Calculations on Nb2Co2InSb in I-42d, no. 122 with HSE06 yield a calculated band gap of 0.95 eV.